DFT results

We ran AMSET, without screening, in r2SCAN+U with spin-orbit coupling on sodium tungstate (Na2WO4) (Fd-3m) (temperature: 600, carriers: electrons, doping: 19) and found that its mobility of electrons at 600 K by AMSET is 0.0 cm²/(V s), its Seebeck coefficient with 10¹⁹ electrons per cm³ at 600 K by AMSET is -680 μV/K and its peak power factor with electrons at 600 K by AMSET is 1.0 μW/(cm K²).
When MgSr2 (P4/mmm) is calculated with r²SCAN, the unscreened plasma energy of free electrons is 3.43 eV, the least unscreened plasma energy over polarisations is 3.05 eV, the lowest plasmon is 7.99 eV, the plasmonic quality −ε1/ε2 at 633 nm is 1.3, the sunlight absorbed by an opaque piece is 33 % and the daylight through a 10 nm film is 54 %.
We ran OFR2 on Ni3Mo (P63/mmc) and found that its computed band gap is 0.00 eV.
When NbSe2(0001) on a SiC(110) (F-43m) substrate is calculated with r2SCAN+rVV10 (remark: this method failed a lab check: work of separation), the work of separation is 0.68 J/m².
When the AlN(10-10)/RuP2(001) interface is calculated with r2SCAN+rVV10 with HSE06 band edges, the valence offset (film less substrate) is -2.34 eV and the conduction offset (film less substrate) is 2.26 eV.
We ran r²SCAN on MgB2S4O16 (C2/c) and found that its mean Bader basin volume (Mg) is 4.7 Å³, its mean Bader basin volume (B) is 1.1 Å³, its mean Bader basin volume (S) is 3.5 Å³ and its mean Bader basin volume (O) is 15.6 Å³.
We ran r2SCAN+rVV10 on amorphous As30Ge24S26Se20 (remark: a learned potential made the glass; its conductivities tend to be high) and found that its Cahill-Pohl minimum thermal conductivity at 300 K is 0.34 W/(m K), its Cahill-Pohl minimum thermal conductivity at high temperature is 0.35 W/(m K), its longitudinal speed of sound is 2.66 km/s and its transverse speed of sound is 1.49 km/s.
When Cd3(C4O4)2(OH)2 (C2/m) is calculated with r2SCAN+rVV10, the mean Bader basin volume (Cd) is 15.0 Å³, the mean Bader basin volume (H) is 2.9 Å³, the mean Bader basin volume (C) is 7.3 Å³ and the mean Bader basin volume (O) is 15.5 Å³.
We ran r2SCAN+SOC on SnFeSbO6 (P-31c) and found that its magnetic anisotropy constant is -0.30 MJ/m³ and its magnetic anisotropy energy is -0.19 meV per magnetic atom.
We ran r²SCAN on CaGe2As2 (R-3m) and found that its energy of formation is -0.47 eV/atom.
When BiZnSrH (P3m1) is calculated with r²SCAN, the electron mass (in the ab plane) is 0.053 m_e and the electron mass (along c) is 0.42 m_e.
When Hg3Zn2STe4 (Cm) is calculated with MACE-MPA-0 (machine-learned potential), the bulk modulus is 38 GPa.
When In2SeS (Pmn21) is calculated with DD-RSH-CAM with spin-orbit coupling, the computed excess of the least direct gap over the band gap by DD-RSH-CAM is 0.56 eV.
When SbSO (I4/mmm) is calculated with MACE-MPA-0 (machine-learned potential), the energy of formation is -0.80 eV/atom.
We ran r²SCAN on ZrTi5Al3 (P63/mcm) and found that its field gradient Vzz (Zr) is 7.19 ×10²¹ V/m², its field gradient's asymmetry (Zr) is 0.00, its quadrupole coupling size (Zr) is 30.6 MHz, its highest NQR line (Zr) is 9.18 MHz, its field gradient Vzz (Al) is 0.97 ×10²¹ V/m² and its field gradient's asymmetry (Al) is 0.83.
We ran r2SCAN+rVV10 on the 193Ir Mössbauer spectrum of Ba2IrZn (R3m) and found that its isomer shift against Ir metal (Ir) is 1.47 mm/s.
We ran r²SCAN on Ga4Ru5Hf (P4/mmm) and found that its states at the Fermi level per eV per atom of its element (Hf 5d) is 0.21, its states at the Fermi level per eV per atom of its element (Ru 4d) is 1.07, its states at the Fermi level per eV per atom of its element (Ga 4s) is 0.009 and its states at the Fermi level per eV per atom of its element (Ga 4p) is 0.14.
When Au4CuPd3 (C2/m) is calculated with r²SCAN, the interband ε2 (3 eV) is 11 and the interband ε2 (5 eV) is 4.9.
We ran r²SCAN on Hf4GaSi (P4/mcc) and found that its nearest neighbours (Ga–Ga) is 2.60 Å, its nearest neighbours (Si–Si) is 2.60 Å and its nearest neighbours (Hf–Si) is 2.80 Å.
We ran r²SCAN on berthierite (FeSb2S4) and found that its highest phonon frequency is 352 cm-1 and its highest longitudinal phonon frequency at gamma is 352 cm-1.
We ran HSE on a Sb substitutional on Sn in tetragonal rutile tin dioxide (remark: further charges may be stable) and found that its transition level below conduction band (+1/0) is 0.03 eV. In experiments on SnO2 (P42/mnm), the defect level below the conduction band is 30 meV (for Sb, donor, Sb on Sn site, approximate).
We ran r²SCAN on Zn3CuLa4 (P4/mmm) and found that its net moment is 0.00 μB/atom.
We ran r2SCAN+rVV10 on PaLi2Br6 (P-31c) and found that its sizes of spin moments (with spin-orbit coupling, Pa) is 0.90 μB and its net spin moment (with spin-orbit coupling) is 0.93 μB per formula unit.
When beta-lithium sulfate (P21/c) is calculated with r²SCAN, the distance to the next valence band is 0.00 eV.